Te2O3F2 (P-1), uniaxial [100] strain of +3.6%
functional: OFR2
median of the energy distribution of optical transitions: 6.721 eV

TiCaAs2O8 (P-3)
functional: HSE06+BSE
median of the energy distribution of optical transitions: 6.812 eV

β-BeO, silicon-for-beryllium substitution, on 1 of 16 sublattice sites
functional: SOGGA11
median of the energy distribution of optical transitions: 12.42 eV

Ta2SrO6 (P4/mmm), (001) biaxial strain, ε = +2%
functional: GGA-PBEsol
median of the energy distribution of optical transitions: 5.983 eV
elastic strain energy: 14.43 meV/atom
average in-plane stress (tensile positive): 8.451 GPa

Si (P43212)
functional: r²SCAN
median of the energy distribution of optical transitions: 3.232 eV

NaBaAgHfS4 (P-42c)
functional: LAK
median of the energy distribution of optical transitions: 6.341 eV

2H-WSe2 (P63/mmc), applied [1-100]–[11-20] shear of +2.25%
functional: HSE
median of the energy distribution of optical transitions: 4.920 eV

NbBiO4 (C2/c)
functional: GGA-PBEsol
median of the energy distribution of optical transitions: 5.845 eV

BeHgCdS3 (Imm2), on the lattice of BeHgZnS3
functional: GGA-PBEsol
median of the energy distribution of optical transitions: 5.654 eV

MoO3-II
functional: MS-B86bl
median of the energy distribution of optical transitions: 5.668 eV

ZrCeS4 (P4/nmm), 2/2 SL
functional: MS-PBEl
median of the energy distribution of optical transitions: 2.753 eV

HgBrI (Cmc21), under an applied pressure of 2 GPa
functional: rev-vdW-DF2
median of the energy distribution of optical transitions: 4.614 eV

In3Al2PSb4 (C2)
functional: r²SCAN
median of the energy distribution of optical transitions: 3.545 eV

SnLi4SiS6 (P1), uniaxial [100] strain of +1.5%
functional: GGA-PBEsol
median of the energy distribution of optical transitions: 6.213 eV
elastic strain energy: 0.564 meV/atom
uniaxial stress (tension positive): 0.653 GPa

AlCs3F6 (I4/mmm)
functional: GGA-PBEsol
median of the energy distribution of optical transitions: 13.26 eV

orthorhombic InAgS2
functional: GGA-PBEsol
median of the energy distribution of optical transitions: 4.516 eV